First-principles data

Mn$_{4}$Sb$_{2}$O$_{9}$ (space group Pbam, No. 55) by r2SCAN (remark: another spin order may be lower) → total spin moment per formula unit 16.02 μB
rubidium yttrium vanadium oxide RbYV$_{2}$O$_{6}$ (space group P4/mmm, No. 123) by PBE (remark: other calculations of this phase find no net moment) → total spin moment per formula unit 1.91 μB
calcium gallium nitride Ca$_{4}$GaN (space group Cmcm, No. 63) by r2SCAN+rVV10 → total spin moment per formula unit 0.23 μB
Cu3Nb2O8 (space group P-1) by rVV10 (remark: not the ground state) → total spin moment per formula unit 1.77 μB
Ba4GeP (space group P4/mmm) by r2SCAN → total spin moment per formula unit 0.99 μB
strontium manganese platinum oxide Sr$_{2}$MnPtO$_{6}$ (space group P4/mmm, No. 123) by HSEsol (remark: another spin order may be lower) → total spin moment per formula unit 3.82 μB
LiScTiRuO6 (space group P21) by vdW-DF (remark: another spin order may be lower) → total spin moment per formula unit 2.00 μB
VPt4SSe9 (space group P3m1) by optB88-vdW (remark: another spin order may be lower) → total spin moment per formula unit 1.30 μB
calcium pyroniobate (space group Pna2$_{1}$, No. 33) by r2SCAN → total spin moment per formula unit 0.00 μB
Cr$_{3}$Rb$_{3}$Se$_{5}$S (space group Cm, No. 8) by r2SCAN (remark: another spin order may be lower) → total spin moment per formula unit 9.0 μB
Ho-Ni-Ga compound Ho$_{3}$Ni$_{6}$Ga$_{2}$ (space group Im$\bar{3}$m, No. 229) by r2SCAN (remark: 4f moments left out) → total spin moment per formula unit 0.00 μB
sodium manganese chloride NaMnCl$_{4}$ (space group Cmmm, No. 65) by PBEsol (remark: another spin order may be lower) → total spin moment per formula unit 4.00 μB
La-Pt-Sn compound La$_{4}$PtSn (space group P2$_{1}$/m, No. 11) by r2SCAN → total spin moment per formula unit 0.00 μB
Bi2Si4O11 (space group P42/m) by HSE06 → total spin moment per formula unit 0.00 μB
HgIn2Te4 (space group I-42m) by r2SCAN+rVV10 → total spin moment per formula unit 0.00 μB
barium manganese sulfide BaMnS$_{3}$ (space group P6$_{3}$/mmc, No. 194) by r2SCAN → total spin moment per formula unit 0.00 μB